Calculations on LaFeTeO$_{6}$ [P-31c, trigonal] (temperature: 600 K) with r2SCAN+U yield a lattice thermal conductivity within one 100 nm grain (a) of 2.8 W/(m K), a lattice thermal conductivity within one 100 nm grain (b) of 2.8 W/(m K) and a lattice thermal conductivity within one 100 nm grain (c) of 2.3 W/(m K). With r²SCAN, we obtain for TaRhSi [P2$_{1}$/m, monoclinic] a states at the Fermi level per eV per atom of its element (Ta 5d) of 0.56, a states at the Fermi level per eV per atom of its element (Rh 4d) of 0.26 and a states at the Fermi level per eV per atom of its element (Si 3p) of 0.069. With r²SCAN, we obtain for FePt$_{3}$Ga [C2/c, monoclinic] a sizes of spin moments (with spin-orbit coupling, Fe) of 3.37 μB, a sizes of spin moments (with spin-orbit coupling, Pt) of 0.20 μB and a net spin moment (with spin-orbit coupling) of 3.87 μB per formula unit. With r2SCAN+rVV10 shifted to the HSE06 gap, we obtain for LaY$_{2}$In$_{3}$Te$_{6}$ [C2/m, monoclinic] a computed onset above band gap of 1.49 eV, an onset of direct absorption at 10 per μm of 2.46 eV, a direct absorption at 589 nm of 6.0 per μm and an efficiency of an ideal solar cell 0.5 μm thick by direct absorption of 1.6 %.